DFT results

Ta3N5 (space group Cmcm)
functional: r2SCAN, harmonic
ratio of the frequencies just above and just below the lowest phonon gap in r2SCAN (1 for a gapless spectrum): 1
zero-point energy E_ZP from r2SCAN phonons: 74.7 meV/atom
DFT (r2SCAN) vibrational entropy at T = 298 K: 151.2 J/(mol K)

ScMg2HfPd4 (space group #166)
functional: r²SCAN
ΔE_hull: 0.0 meV/atom
E_coh: 4.55 eV per atom
N(E_F): 0.60 per eV per atom
Sommerfeld parameter γ from the bare DOS at E_F: 11.28 mJ/(mol K²)
ρ_calc: 8.55 g cm⁻³
formation energy E_f calculated with spin–orbit coupling (SOC): -0.772 eV per atom

Ti3AsN (space group #194)
functional: PBEsol+DMFT
γ: 17.735 mJ/(mol K²)

BaSi7P10 (space group P1)
functional: r²SCAN
isochoric heat capacity C_V at T = 50 K: 63 J/(mol K)
isochoric heat capacity C_V at T = 100 K: 164 J/(mol K)
isochoric heat capacity C_V at T = 200 K: 302 J/(mol K)
isochoric heat capacity C_V at T = 298 K: 367 J/(mol K)
isochoric heat capacity C_V at T = 600 K: 425 J/(mol K)
isochoric heat capacity C_V at T = 1000 K: 441 J/(mol K)

InTe2 (space group #51)
functional: PET-MAD, harmonic, at constant volume, on a structure that the potential relaxed and DFT didn't
constant-volume heat capacity C_V at 298 K (MLIP, harmonic approximation): 72.9 J/(mol K)

non-crystalline TiCuB (atomic ratio Ti:Cu:B = 50:29:21)
functional: r²SCAN
remark: a learned potential made the glass
vibrational contribution to the entropy at 300 K: 3.12 k_B per atom
zero-point energy (ZPE): 48.3 meV/atom

Sc4Co3Zn (space group #123)
functional: r²SCAN
ΔE_hull: 1 meV/atom
E_coh: 4.31 eV per atom
N(E_F): 0.42 per eV per atom
Sommerfeld parameter γ from the bare DOS at E_F: 7.92 mJ/(mol K²)
ρ_calc: 5.36 g cm⁻³

Bi2RuO5 (space group Immm)
functional: PET-OMat, harmonic, at constant volume, on a structure that the potential relaxed and DFT didn't
constant-volume heat capacity C_V at 298 K (MLIP, harmonic approximation): 162.4 J/(mol K)